* UCr6P4 (uranium chromium phosphide) (space group P-6m2), neutral chromium on the phosphorus site (9-fold site), pure-element reservoirs, 33-atom supercell: rVV10 (remark: doubtful: it includes the strain energy of another functional's geometry) E_form 2.36 eV
* Ru2BiO6 (ruthenium bismuth oxide) (space group P-31m), neutral missing oxygen atom, pure-element reservoirs, 27-atom supercell: r²SCAN E_form 2.74 eV
* LaScPd6 intermetallic (space group P4/mmm), neutral scandium on the palladium site (next to 8 Pd and 4 Sc), pure-element reservoirs, 32-atom supercell: HSE06 (remark: doubtful: it includes the strain energy of another functional's geometry) E_form -0.68 eV
* Cd7HgSe8 (space group P3m1), neutral Cd vacancy (site 3 of 7), 48-atom cell, from the pure elements: PET-OMat-S (machine-learned potential) E_form 2.91 eV
* Sr3GaN3 (strontium gallium nitride) (space group P63/m), neutral missing nitrogen atom, N-rich regime: r²SCAN E_form 1.30 eV
* ZrTa2Ir9 (space group P4/mmm), neutral Ir-on-Ta antisite, 24-atom cell, from the pure elements: PBEsol E_form 3.64 eV
* Ti2Pt2NiCuZn2 (space group P-4m2), neutral missing nickel atom, pure-element reservoirs, 32-atom supercell: r²SCAN E_form 0.44 eV